First-principles data

Q: What does r²SCAN give for tetragonal Ta₅Re₂Os₈Al₅ (space group I4/mmm)?
A: The volume of the conventional unit cell (40 atoms) is 596.8 Å³ and the volume per atom is 14.92 Å³.

Q: What does GGA-PBEsol give for Sc5RhAu4 (space group P4/mmm)?
A: The volume of the conventional unit cell (Z = 1) is 183.1 Å³ and the volume per atom is 18.31 Å³.

Q: What does GGA-PBE give for PdTeSe (space group C2/m)?
A: The volume of the conventional unit cell is 273.3 Å³ and the number of formula units Z is 4.

Task: estimate the r²SCAN result for triclinic Cu₃(AsO₄)₂ (space group P-1).
Answer: volume of the conventional unit cell 154.4 Å³, number of atoms in the cell 13 and volume per atom 11.88 Å³

Q: What does r2SCAN+rVV10 give for Ba₆Ge₂₅ clathrate?
A: The volume of the conventional unit cell (Z = 4) is 3084 Å³.

Task: estimate the GGA-PBE result for cubic Cr₃Si (space group Pm-3n).
Answer: volume of the conventional unit cell 91.78 Å³, number of atoms in the cell 8 and volume per atom 11.47 Å³

Q: What does r2SCAN+U+rVV10 give for monoclinic Tl₃VBr₇ (space group C2)?
A: The volume of the conventional unit cell (22 atoms) is 680.5 Å³.

Q: What does r2SCAN+rVV10 give for hexagonal TlGaO₃ (space group P6₃/mmc)?
A: The volume of the conventional unit cell is 121.7 Å³ and the number of formula units Z is 2.

Q: What does PET-OMAD-S (machine-learned potential) give for L12 Au₃Pd?
A: The volume of the conventional unit cell (Z = 1) is 65.05 Å³.

Q: What does MS-B86bl give for cubic ZrGe (space group Fm-3m)?
A: The volume of the conventional unit cell is 162.5 Å³ and the number of formula units Z is 4.

Q: What does HSE give for orthorhombic CsMn₄AsS₃ (space group Cmcm)?
A: The volume of the conventional unit cell (Z = 4) is 901.4 Å³.

Task: estimate the WC result for orthorhombic ZrTiS₄ (space group Imma).
Answer: volume of the conventional unit cell 498.1 Å³ and number of formula units Z 4

Task: estimate the r2SCAN+rVV10 result for monoclinic Sb₂SiO₅ (space group C2/c).
Answer: volume of the conventional unit cell 438.1 Å³ and number of atoms in the cell 32

Q: What does PET-MAD-S 1.6 (machine-learned potential) give for tetragonal LiHg₂TlSe₄ (space group I-42m)?
A: The volume of the conventional unit cell is 457.4 Å³, the number of atoms in the cell is 16 and the volume per atom is 28.59 Å³.

Q: What does r²SCAN give for hexagonal ZrAuIn (space group P6₃/mmc)?
A: The volume of the conventional unit cell is 122.7 Å³ and the number of formula units Z is 2.

Q: What does DFT-LDA give for WC-type NbN (space group P-6m2)?
A: The volume of the conventional unit cell (Z = 1) is 20.96 Å³.

Task: estimate the r²SCAN result for orthorhombic RuGaAl (space group Fdd2).
Answer: volume of the conventional unit cell (Z = 8) 331.2 Å³

Q: What does r2SCAN+rVV10 give for La10As3Se7 (space group C2/m)?
A: The volume of the conventional unit cell is 1140 Å³ and the number of formula units Z is 2.

Q: What does rev-vdW-DF2 give for ZrSnS2Se2 (space group P3m1)?
A: The volume of the conventional unit cell (Z = 2) is 290.8 Å³.

Q: What does r2SCAN+D3(BJ) give for monoclinic TaNbO₂Br₄I₂ (space group Cm)?
A: The volume of the conventional unit cell is 560.6 Å³ and the number of formula units Z is 2.

Task: estimate the HSE result for tetragonal Sr₂SnO₄ (space group P4₂/ncm).
Answer: volume of the conventional unit cell (Z = 4) 417.0 Å³ and volume per atom 14.89 Å³

Q: What does GGA-PBEsol give for MgZnHf2O6 (space group R3)?
A: The volume of the conventional unit cell (hexagonal axes, 30 atoms) is 341.4 Å³ and the volume per atom is 11.38 Å³.

Q: What does PET-MAD-S 1.6 (machine-learned potential) give for triclinic Zn₂SnSiSb₂P₂ (space group P1)?
A: The volume of the conventional unit cell is 197.3 Å³, the number of formula units Z is 1 and the volume per atom is 24.66 Å³.

Task: estimate the HSE result for MgGa2Ge2O8 (space group P21/c).
Answer: volume of the conventional unit cell 333.8 Å³ and number of atoms in the cell 26

Q: What does r2SCAN+SOC give for YScGa (space group Pnma)?
A: The volume of the conventional unit cell (Z = 4) is 284.8 Å³ and the volume per atom is 23.73 Å³.

Task: estimate the r²SCAN result for tetragonal CaNiC (space group P4₂/mmc).
Answer: volume of the conventional unit cell 94.32 Å³ and number of atoms in the cell 6

Task: estimate the r²SCAN result for orthorhombic Sc₆Zn₅Si (space group Cmmm).
Answer: volume of the conventional unit cell (Z = 2) 439.2 Å³

Task: estimate the r2SCANh result for wurtzite-stannite Cu₂CdGeS₄ (space group Pmn2₁).
Answer: volume of the conventional unit cell 316.5 Å³, number of formula units Z 2 and volume per atom 19.78 Å³

Q: What does PBE0 give for perovskite KNiF3 (space group Pm-3m)?
A: The volume of the conventional unit cell (5 atoms) is 65.35 Å³ and the volume per atom is 13.07 Å³.

Q: What does GGA-PBEsol give for trigonal ordered Sn₀.₂₅Ge₀.₇₅Pb₂ (space group P3m1)?
A: The volume of the conventional unit cell (12 atoms) is 429.5 Å³ and the volume per atom is 35.80 Å³.

Task: estimate the GGA-PBEsol result for rhombohedral MgHg₄SSe₄ (space group R3m).
Answer: volume of the conventional unit cell (hexagonal axes, 30 atoms) 829.3 Å³

Task: estimate the PET-OMAD-S (machine-learned potential) result for tetragonal Mg₂HfZr₃In₆ (space group I4mm).
Answer: volume of the conventional unit cell (24 atoms) 512.9 Å³ and volume per atom 21.37 Å³